Computed values

[r2SCAN] CsTi6Mo3C6O6 [P-62m]: unit cell volume (Z = 1) = 287.3 Å³
[LDA] trigonal SnPtTe4 [P-3m1]: cell volume V = 161.1 Å³, number of formula units Z = 1
[PBEsol] tetragonal BaO2 [I4/mmm]: volume of the unit cell (Z = 2) = 97.73 Å³, volume per atom = 16.29 Å³
[r2SCAN] hexagonal Nb3SbTe3 [P63/m]: conventional cell volume (14 atoms) = 364.7 Å³
[r2SCAN+rVV10] BaH2I [Amm2]: unit-cell volume (16 atoms) = 409.0 Å³
[LDA] Sc8Se3Te [P3m1]: volume of the unit cell = 262.9 Å³, number of formula units Z = 1
[vdW-DF-C09] orthorhombic NbRuIrCu [Pmmm]: cell volume (4 atoms) = 56.11 Å³
[r2SCAN] tetragonal MgY2 [I4/mmm]: unit cell volume = 178.3 Å³, number of formula units Z = 2
[r2SCAN+rVV10] tetragonal Cs2NbCl4F2 [I4/mmm]: cell volume (Z = 2) = 510.8 Å³
[r2SCAN] rhombohedral YMg2SbO6 [R3]: cell volume (hexagonal axes) = 350.4 Å³, number of atoms in the cell = 30
[revPBE+D3] cubic Al3BP4 [P-43m]: unit cell volume = 144.9 Å³, number of formula units Z = 1, volume per atom = 18.11 Å³
[rVV10] monoclinic InGa2Te2Se [Cm]: unit cell volume = 757.5 Å³, number of atoms in the cell = 24
[MACE-MPA-0 (machine-learned potential)] tetragonal Fe2Co2PtAu3 [P4mm]: volume of the unit cell (8 atoms) = 118.5 Å³, volume per atom = 14.81 Å³
[SevenNet-l3i5 (machine-learned potential)] fcc Al: conventional cell volume (4 atoms) = 65.87 Å³, volume per atom = 16.47 Å³
[PBEsol] R8 Si [R-3]: unit cell volume (hexagonal axes, 24 atoms) = 425.5 Å³
[r2SCAN+U] tetragonal Sr2FeO3F [P4/mmm]: unit cell volume = 199.8 Å³, number of atoms in the cell = 14, volume per atom = 14.27 Å³
[r2SCAN] Cd5ZnS5Se [Cm]: unit-cell volume (Z = 2) = 598.6 Å³
[r2SCAN+U] CaCr3(P2O7)2 [P21/c]: cell volume (Z = 2) = 517.0 Å³
[r2SCAN] cubic ReTeS [F-43m]: unit-cell volume (Z = 16) = 1042 Å³
[MACE-MPA-0 (machine-learned potential)] NaPbRhH6 [F-43m]: conventional cell volume (Z = 4) = 414.6 Å³
[PBEsol] tetragonal Y2HfInN [P4/mmm]: cell volume = 100.4 Å³, number of atoms in the cell = 5
[r2SCAN] tetragonal Pt8Pd [I4/mmm]: unit cell volume (Z = 2) = 274.2 Å³, volume per atom = 15.23 Å³
[r2SCAN] orthorhombic Ti7Al13 [Pmmm]: unit cell volume (60 atoms) = 945.0 Å³
[r2SCAN] Al6NP2As3 [P3m1]: unit cell volume = 238.5 Å³, number of atoms in the cell = 12
[optPBE-vdW] V2AlC MAX phase [P63/mmc]: conventional cell volume (8 atoms) = 96.80 Å³, volume per atom = 12.10 Å³
[rev-vdW-DF2] hexagonal Ta2P3 [P-6m2]: conventional cell volume (Z = 1) = 84.02 Å³
[PET-OMat-S (machine-learned potential)] orthorhombic Co2Au6Ni [Fmmm]: cell volume (36 atoms) = 565.6 Å³
[r2SCAN] HfSn3 [Pmma]: cell volume = 219.4 Å³, number of formula units Z = 2
[PBEsol] HfScNbB6 [P-6m2]: unit-cell volume (9 atoms) = 84.90 Å³
[PET-MAD-S 1.6 (machine-learned potential)] monoclinic In5GaAs2Sb4 [Cm]: conventional cell volume (Z = 2) = 758.7 Å³
[r2SCAN+rVV10] CsSc3Bi2Te2 [R-3m]: unit cell volume (hexagonal axes) = 742.8 Å³, number of atoms in the cell = 24
[PBEsol] tetragonal NbRhNi2 [P4/mmm]: unit-cell volume (4 atoms) = 50.94 Å³